Simulation summary

Formula	Space group	Method	Result
trigonal SrBa₃Sb₂O₉	P3̄m1	r2SCAN	field gradient Vzz (Sr) -6.10 ×10²¹ V/m²; field gradient's asymmetry (Sr) 0.00; quadrupole coupling size (Sr) 45.0 MHz; highest NQR line (Sr) 7.50 MHz; field gradient Vzz (Sb) 8.41 ×10²¹ V/m²; field gradient's asymmetry (Sb) 0.00
monoclinic Yb₂CuB₂O₆	C2/m	r2SCAN	field gradient Vzz (Cu) 13.2 ×10²¹ V/m²; field gradient's asymmetry (Cu) 0.05; quadrupole coupling size (Cu) 70.4 MHz; highest NQR line (Cu) 35.2 MHz; field gradient Vzz (B) 2.73 ×10²¹ V/m²; field gradient's asymmetry (B) 0.16
orthorhombic WNa₃O₄F	Pnma	r2SCAN	field gradient Vzz (W) 0.94 ×10²¹ V/m²; field gradient's asymmetry (W) 0.85; field gradient Vzz (F) -1.68 ×10²¹ V/m²; field gradient's asymmetry (F) 0.06
hexagonal AlCuRhMg₃Y₃	P6̄	r2SCAN	field gradient Vzz (Al) 1.82 ×10²¹ V/m²; field gradient's asymmetry (Al) 0.00; quadrupole coupling size (Al) 6.45 MHz; highest NQR line (Al) 1.93 MHz
orthorhombic Al₃Au₂AgY₂Ca	Amm2	r2SCAN	field gradient Vzz (Ca) 1.21 ×10²¹ V/m²; field gradient's asymmetry (Ca) 0.92; quadrupole coupling size (Ca) 1.19 MHz; highest NQR line (Ca) 0.232 MHz; field gradient Vzz (Y) 2.59 ×10²¹ V/m²; field gradient's asymmetry (Y) 0.16
monoclinic Pb₃Po₂Br₂	C2/m	r2SCAN+rVV10	field gradient Vzz (Po) -9.77 ×10²¹ V/m²; field gradient's asymmetry (Po) 0.08; field gradient Vzz (Br) 7.72 ×10²¹ V/m²; field gradient's asymmetry (Br) 0.30; quadrupole coupling size (Br) 57.6 MHz; highest NQR line (Br) 29.2 MHz
monoclinic CoCuS₂	P2₁/m	r2SCAN	field gradient Vzz (Cu) -9.80 ×10²¹ V/m²; field gradient's asymmetry (Cu) 0.07; quadrupole coupling size (Cu) 52.1 MHz; highest NQR line (Cu) 26.1 MHz; field gradient Vzz (Co) 3.47 ×10²¹ V/m²; field gradient's asymmetry (Co) 0.03
orthorhombic Pt₅Sr₂Ge₄	Fmmm	r2SCAN	field gradient Vzz (Sr) 2.70 ×10²¹ V/m²; field gradient's asymmetry (Sr) 0.92; quadrupole coupling size (Sr) 19.9 MHz; highest NQR line (Sr) 3.08 MHz; field gradient Vzz (Ge) -8.52 ×10²¹ V/m²; field gradient's asymmetry (Ge) 0.53
monoclinic CuSeO₃	C2/m	r2SCAN+U+rVV10	field gradient Vzz (Cu) -16.4 ×10²¹ V/m²; field gradient's asymmetry (Cu) 0.01; quadrupole coupling size (Cu) 87.0 MHz; highest NQR line (Cu) 43.5 MHz; field gradient Vzz (Se) -35.4 ×10²¹ V/m²; field gradient's asymmetry (Se) 0.21
orthorhombic KVO₂(IO₃)₂·H₂O	P2₁2₁2₁	r2SCAN	field gradient Vzz (K) 1.08 ×10²¹ V/m²; field gradient's asymmetry (K) 0.90; quadrupole coupling size (K) 1.58 MHz; highest NQR line (K) 0.890 MHz; field gradient Vzz (V) -6.80 ×10²¹ V/m²; field gradient's asymmetry (V) 0.73
trigonal BiAcLiH	P3m1	r2SCAN	field gradient Vzz (Li) 0.02 ×10²¹ V/m²; field gradient's asymmetry (Li) 0.00; quadrupole coupling size (Li) 0.020 MHz; highest NQR line (Li) 0.010 MHz; field gradient Vzz (Ac) 7.10 ×10²¹ V/m²; field gradient's asymmetry (Ac) 0.00
cubic Al₄ZrSc	F4̄3m	r2SCAN	field gradient Vzz (Sc) 0.00 ×10²¹ V/m²; field gradient Vzz (Zr) 0.00 ×10²¹ V/m²; field gradient Vzz (Al) 0.67 ×10²¹ V/m²; field gradient's asymmetry (Al) 0.00; quadrupole coupling size (Al) 2.37 MHz; highest NQR line (Al) 0.710 MHz